Computed values

DFT-LDA run on Sn3In12Zr5 in I4/m, No. 87 finished: volume of the unit cell = 846.8 Å³, number of formula units Z = 2
GGA-PBEsol run on zinc-blende SiGe in F-43m finished: cell volume V = 171.6 Å³, number of atoms in the cell = 8
HSE run on MnCu6La4S10 in P-1, No. 2 finished: unit cell volume = 409.3 Å³, number of atoms in the cell = 21, volume per atom = 19.49 Å³
GFN1-xTB (tight binding) run on AlGa3N4 in P3m1, No. 156 finished: unit-cell volume = 102.5 Å³, number of formula units Z = 1
GGA-PBE run on Mn4Rb2S5 in C2/m, No. 12 finished: conventional cell volume (22 atoms) = 568.3 Å³
r²SCAN run on W2VTa in F-43m, No. 216 finished: unit-cell volume (16 atoms) = 251.0 Å³
PET-OMat-S (machine-learned potential) run on Co3Ge2 in P-6m2, No. 187 finished: volume of the conventional unit cell = 65.03 Å³, number of atoms in the cell = 5, volume per atom = 13.01 Å³
r²SCAN run on Ta2Sr3O8 in R-3m, No. 166 finished: cell volume (hexagonal axes) = 613.5 Å³, number of formula units Z = 3
PBE+D3(BJ) run on Ta2WMoSe8 in P3m1 finished: volume of the conventional unit cell (12 atoms) = 246.5 Å³
r²SCAN+rVV10 run on WRe2O8 in P-3m1 finished: volume of the conventional unit cell (11 atoms) = 165.3 Å³, volume per atom = 15.02 Å³
r²SCAN+rVV10 run on TiZrN in C2/m, No. 12 finished: cell volume = 171.5 Å³, number of atoms in the cell = 12
GGA-PBEsol run on SnTa3 in Pm-3m, No. 221 finished: volume of the unit cell = 72.89 Å³, number of formula units Z = 1
GGA-PBEsol run on ZrTi3Si8 in Pmm2 finished: unit cell volume (12 atoms) = 174.5 Å³, volume per atom = 14.54 Å³
r²SCAN+D4 run on Y3O3BrCl2 in Cmme, No. 67 finished: unit cell volume = 664.9 Å³, number of atoms in the cell = 36, volume per atom = 18.47 Å³
r²SCAN+rVV10 run on Rb5S2Cl in P2_12_12_1, No. 19 finished: unit cell volume = 1111 Å³, number of formula units Z = 4, volume per atom = 34.71 Å³
r²SCAN run on ZrCdO3 in R-3, No. 148 finished: cell volume V (hexagonal axes) = 398.5 Å³, number of atoms in the cell = 30, volume per atom = 13.28 Å³